First-principles data

According to DFT-r2SCAN, Zn4CoMn [C2/m] has a Mn 3d contribution to N(E_F) in states per eV per Mn atom of 0.39, a Co 3d contribution to N(E_F) in states per eV per Co atom of 0.71 and a Zn 3d contribution to N(E_F) in states per eV per Zn atom of 0.007.

At the DFT-r2SCAN level, BiAuPd4 [C2/m] shows a Pd 4d contribution to N(E_F) in states per eV per Pd atom of 0.34, an Au 5d contribution to N(E_F) in states per eV per Au atom of 0.15, a Bi 6s contribution to N(E_F) in states per eV per Bi atom of 0.10 and a Bi 6p contribution to N(E_F) in states per eV per Bi atom of 0.50.

According to DFT-r2SCAN, Zn3Pt12Fe [P4/mmm] has a Fe 3d contribution to N(E_F) in states per eV per Fe atom of 0.41, a Pt 5d contribution to N(E_F) in states per eV per Pt atom of 0.81 and a Zn 3d contribution to N(E_F) in states per eV per Zn atom of 0.016.

According to DFT-r2SCAN, Ni2Pt3Zn4 [C2/m] has a Ni 3d contribution to N(E_F) in states per eV per Ni atom of 0.71, a Pt 5d contribution to N(E_F) in states per eV per Pt atom of 0.31 and a Zn 3d contribution to N(E_F) in states per eV per Zn atom of 0.011.

At the DFT-r2SCAN level, Ir3RuY2Si4 [P-4m2] shows an Y 4d contribution to N(E_F) in states per eV per Y atom of 0.63, a Ru 4d contribution to N(E_F) in states per eV per Ru atom of 0.40, an Ir 5d contribution to N(E_F) in states per eV per Ir atom of 0.32 and a Si 3p contribution to N(E_F) in states per eV per Si atom of 0.28.

At the DFT-r2SCAN level, Sn2GaSc [P4/mmm] shows a Sc 3d contribution to N(E_F) in states per eV per Sc atom of 0.60, a Ga 4s contribution to N(E_F) in states per eV per Ga atom of 0.082, a Ga 4p contribution to N(E_F) in states per eV per Ga atom of 0.21, a Sn 5s contribution to N(E_F) in states per eV per Sn atom of 0.081 and a Sn 5p contribution to N(E_F) in states per eV per Sn atom of 0.29.

At the DFT-r2SCAN level, YSc [C2/m] shows an Y 4d contribution to N(E_F) in states per eV per Y atom of 0.76 and a Sc 3d contribution to N(E_F) in states per eV per Sc atom of 1.01.

According to DFT-r2SCAN, BaYAu2 [P4/mmm] has a Ba 5d contribution to N(E_F) in states per eV per Ba atom of 1.15, an Y 4d contribution to N(E_F) in states per eV per Y atom of 1.08 and an Au 5d contribution to N(E_F) in states per eV per Au atom of 0.079.

At the DFT-r2SCAN level, ZnY5Si2 [I4/mcm] shows an Y 4d contribution to N(E_F) in states per eV per Y atom of 0.90, a Zn 3d contribution to N(E_F) in states per eV per Zn atom of 0.010 and a Si 3p contribution to N(E_F) in states per eV per Si atom of 0.19.

According to DFT-r2SCAN, AuPtRhSc [Pmmm] has a Sc 3d contribution to N(E_F) in states per eV per Sc atom of 0.35, a Rh 4d contribution to N(E_F) in states per eV per Rh atom of 1.32, a Pt 5d contribution to N(E_F) in states per eV per Pt atom of 0.55 and an Au 5d contribution to N(E_F) in states per eV per Au atom of 0.29.

At the DFT-r2SCAN level, Ag4Mg2CaBa [R-3m] shows a Ba 5d contribution to N(E_F) in states per eV per Ba atom of 0.86, a Ca 3d contribution to N(E_F) in states per eV per Ca atom of 0.45 and an Ag 4d contribution to N(E_F) in states per eV per Ag atom of 0.027.

At the DFT-r2SCAN level, ZnNi2Si [P4/mmm] shows a Ni 3d contribution to N(E_F) in states per eV per Ni atom of 0.38, a Zn 3d contribution to N(E_F) in states per eV per Zn atom of 0.009 and a Si 3p contribution to N(E_F) in states per eV per Si atom of 0.21.

At the DFT-r2SCAN level, Cu2Rh5SiB2 [P4/mbm] shows a Rh 4d contribution to N(E_F) in states per eV per Rh atom of 0.50, a Cu 3d contribution to N(E_F) in states per eV per Cu atom of 0.28, a Si 3p contribution to N(E_F) in states per eV per Si atom of 0.18 and a B 2p contribution to N(E_F) in states per eV per B atom of 0.14.

According to DFT-r2SCAN, Ti8CN4 [P-4m2] has a Ti 3d contribution to N(E_F) in states per eV per Ti atom of 0.83, a C 2p contribution to N(E_F) in states per eV per C atom of 0.17 and a N 2p contribution to N(E_F) in states per eV per N atom of 0.068.

According to DFT-r2SCAN, Ga2Mn3Dy3Si [P-62m] has a Dy 5d contribution to N(E_F) in states per eV per Dy atom of 0.54, a Mn 3d contribution to N(E_F) in states per eV per Mn atom of 0.51, a Ga 4s contribution to N(E_F) in states per eV per Ga atom of 0.007, a Ga 4p contribution to N(E_F) in states per eV per Ga atom of 0.23 and a Si 3p contribution to N(E_F) in states per eV per Si atom of 0.14.

At the DFT-r2SCAN level, AgPt2Zr2 [P4/mbm] shows a Zr 4d contribution to N(E_F) in states per eV per Zr atom of 1.15, a Pt 5d contribution to N(E_F) in states per eV per Pt atom of 0.19 and an Ag 4d contribution to N(E_F) in states per eV per Ag atom of 0.095.

At the DFT-r2SCAN level, SnLa8Ge5 [I-4] shows a La 5d contribution to N(E_F) in states per eV per La atom of 0.034, a La 4f contribution to N(E_F) in states per eV per La atom of 0.003, a Sn 5s contribution to N(E_F) in states per eV per Sn atom of 0.001, a Sn 5p contribution to N(E_F) in states per eV per Sn atom of 0.010, a Ge 4s contribution to N(E_F) in states per eV per Ge atom of 0.001 and a Ge 4p contribution to N(E_F) in states per eV per Ge atom of 0.009.

At the DFT-r2SCAN level, Ru5Nb4Zr [P4/mmm] shows a Zr 4d contribution to N(E_F) in states per eV per Zr atom of 0.45, a Nb 4d contribution to N(E_F) in states per eV per Nb atom of 1.26 and a Ru 4d contribution to N(E_F) in states per eV per Ru atom of 0.82.

According to DFT-r2SCAN, Cu3Pt2Ca [P6/mmm] has a Ca 3d contribution to N(E_F) in states per eV per Ca atom of 0.20, a Pt 5d contribution to N(E_F) in states per eV per Pt atom of 0.27 and a Cu 3d contribution to N(E_F) in states per eV per Cu atom of 0.12.

According to DFT-r2SCAN, RhCuZnIn [F-43m] has a Rh 4d contribution to N(E_F) in states per eV per Rh atom of 0.65, a Cu 3d contribution to N(E_F) in states per eV per Cu atom of 0.099, a Zn 3d contribution to N(E_F) in states per eV per Zn atom of 0.010, an In 5s contribution to N(E_F) in states per eV per In atom of 0.062 and an In 5p contribution to N(E_F) in states per eV per In atom of 0.44.

At the DFT-r2SCAN level, GaMg3Ca2 [Cm] shows a Ca 3d contribution to N(E_F) in states per eV per Ca atom of 0.50, a Ga 4s contribution to N(E_F) in states per eV per Ga atom of 0.026 and a Ga 4p contribution to N(E_F) in states per eV per Ga atom of 0.53.

According to r2SCAN+rVV10, LiRbI2Br6 [P1] has an I 5p contribution to N(E_F) in states per eV per I atom of 0.24 and a Br 4p contribution to N(E_F) in states per eV per Br atom of 0.086.

At the DFT-r2SCAN level, Al2La2Si [Cmcm] shows a La 5d contribution to N(E_F) in states per eV per La atom of 0.62, a La 4f contribution to N(E_F) in states per eV per La atom of 0.051, an Al 3p contribution to N(E_F) in states per eV per Al atom of 0.21 and a Si 3p contribution to N(E_F) in states per eV per Si atom of 0.095.

At the DFT-r2SCAN level, VTaB4 [Immm] shows a Ta 5d contribution to N(E_F) in states per eV per Ta atom of 0.33, a V 3d contribution to N(E_F) in states per eV per V atom of 0.90 and a B 2p contribution to N(E_F) in states per eV per B atom of 0.064.

At the DFT-r2SCAN level, La4YAg5 [P4/mmm] shows a La 5d contribution to N(E_F) in states per eV per La atom of 1.09, a La 4f contribution to N(E_F) in states per eV per La atom of 0.11, an Y 4d contribution to N(E_F) in states per eV per Y atom of 0.80 and an Ag 4d contribution to N(E_F) in states per eV per Ag atom of 0.063.

At the DFT-r2SCAN level, Zr4CoS8 [C2/m] shows a Co 3d contribution to N(E_F) in states per eV per Co atom of 0.27, a Zr 4d contribution to N(E_F) in states per eV per Zr atom of 0.72 and a S 3p contribution to N(E_F) in states per eV per S atom of 0.090.

According to DFT-r2SCAN, Ga4AgPt3La2 [P-4m2] has a La 5d contribution to N(E_F) in states per eV per La atom of 0.91, a La 4f contribution to N(E_F) in states per eV per La atom of 0.086, a Pt 5d contribution to N(E_F) in states per eV per Pt atom of 0.29, an Ag 4d contribution to N(E_F) in states per eV per Ag atom of 0.089, a Ga 4s contribution to N(E_F) in states per eV per Ga atom of 0.048 and a Ga 4p contribution to N(E_F) in states per eV per Ga atom of 0.57.

According to r2SCAN+U, YbUB2O6 [R-3] has an Yb 5d contribution to N(E_F) in states per eV per Yb atom of 0.015, an Yb 4f contribution to N(E_F) in states per eV per Yb atom of 4.53, a U 6d contribution to N(E_F) in states per eV per U atom of 0.013, a U 5f contribution to N(E_F) in states per eV per U atom of 4.40, a B 2p contribution to N(E_F) in states per eV per B atom of 0.011 and an O 2p contribution to N(E_F) in states per eV per O atom of 0.036.

At the DFT-r2SCAN level, PtTiMg [P-3m1] shows a Ti 3d contribution to N(E_F) in states per eV per Ti atom of 1.00 and a Pt 5d contribution to N(E_F) in states per eV per Pt atom of 0.14.

According to DFT-r2SCAN, AgRhCa2 [Fm-3m] has a Ca 3d contribution to N(E_F) in states per eV per Ca atom of 0.21, a Rh 4d contribution to N(E_F) in states per eV per Rh atom of 0.34 and an Ag 4d contribution to N(E_F) in states per eV per Ag atom of 0.025.

According to DFT-r2SCAN, In2HgCu2S5 [Cm] has a Cu 3d contribution to N(E_F) in states per eV per Cu atom of 0.011, a Hg 5d contribution to N(E_F) in states per eV per Hg atom of 0.001, an In 5s contribution to N(E_F) in states per eV per In atom of 0.00, an In 5p contribution to N(E_F) in states per eV per In atom of 0.00 and a S 3p contribution to N(E_F) in states per eV per S atom of 0.004.

According to DFT-r2SCAN, ZnRu3Nb2 [Cmmm] has a Nb 4d contribution to N(E_F) in states per eV per Nb atom of 0.28, a Ru 4d contribution to N(E_F) in states per eV per Ru atom of 0.18 and a Zn 3d contribution to N(E_F) in states per eV per Zn atom of 0.010.